Simulation summary

rocksalt CaSe was studied in DFT-LDA, where its linear CTE α_avg (300 K) equals 13.64 ×10⁻⁶ K⁻¹, its mode-averaged Grüneisen parameter at room temperature equals 1.457, its CP(T = 300 K) equals 48.20 J/(mol K) and its S(298.15 K) equals 67.64 J/(mol K). In the lab, it shows a heat capacity of 48.1 J/(mol K) (B1, 298.15 K) and a standard entropy of 67 J/(mol K) (B1, 298.15 K).